Formula  Symmetry  System  Method  Remark  Result
InHfF6  Fm-3m  -  HSE06  -  sizes of the largest moments within atomic spheres (In) 0.26 μB
Mg14MnFeO16  Pmmm, #47  -  r2SCAN+U  -  bulk modulus 166 GPa
NaCr(CO3)2  R-3, #148  -  r2SCAN+U  -  energy above hull 0.0 meV/atom; density 3.19 g/cm³
La2YAu2  P4/mbm  -  r2SCAN  -  elastic constant (C11) 79.4 GPa; elastic constant (C12) 65.3 GPa; elastic constant (C13) 50.9 GPa; elastic constant (C33) 90.1 GPa; elastic constant (C44) 19.9 GPa; elastic constant (C66) 22.1 GPa
La2Cu7Zn3  P2/m, #10  -  r2SCAN  -  permittivity at 633 nm (ε1) -11; permittivity at 633 nm (ε2) 8.2
B3AlP3Sb  Cm, #8  -  HSE06  -  volume 15.2 Å³/atom
(110)-oriented TiW2Mn surface  F-43m, #216  4.3 Å thin film  PBEsol+DMFT  -  largest lasting moment of a d shell in the paramagnet 0.594 μB; largest instantaneous moment of a d shell 2.127 μB; mass enhancement of the quasiparticles 1.302
LaScIn2O6  R-3, #148  in the LaAlIn2O6 lattice  SevenNet-l3i5 (machine-learned potential)  without LO-TO splitting  highest zone-center phonon 621 cm-1
Nb4V  I4/m, #87  -  PET-OMat-S (machine-learned potential)  -  formation energy 0.05 eV/atom
La2Al3  Fdd2, #43  -  r2SCAN  -  interband ε2 (3 eV) 11; interband ε2 (5 eV) 8.1
amorphous HfO (atomic ratio Hf:O = 33.3:66.7)  -  ruthenium interstitial, averaged over sites  HSE06  this method missed its lab check; a learned potential made the glass  vertical level above valence band (charge +4 to +3) 2.44 eV; vertical level below conduction band (charge +4 to +3) 3.18 eV; vertical level above valence band (charge +3 to +4) 0.26 eV; vertical level below conduction band (charge +3 to +4) 5.36 eV; vertical level above valence band (charge +3 to +2) 3.02 eV; vertical level below conduction band (charge +3 to +2) 2.59 eV
Sr2RhIrO6  C2/m, #12  -  HSE06  -  theoretical band gap 0.95 eV
Y3Pd2Mg  P4/mmm, #123  -  PBEsol  -  formation energy -0.60 eV/atom
C14H11ClF3N  P-1, #2  -  r2SCAN+rVV10  -  electron density of states mass 5.3 m_e; effective density of conduction states at 300 K 3e+20 per cm³; distance to the next conduction band 0.02 eV; hole mass 15 m_e; hole density of states mass 12 m_e; effective density of valence states at 300 K 1.1e+21 per cm³
Mg4Rh2GaSi  P-6m2  -  r2SCAN  -  elastic constant (C11) 188 GPa; elastic constant (C12) 104 GPa; elastic constant (C13) 52.8 GPa; elastic constant (C33) 104 GPa; elastic constant (C44) 56.8 GPa
amorphous In2ZnO4  -  -  r2SCAN+rVV10  a learned potential made the glass  density 6.51 g/cm³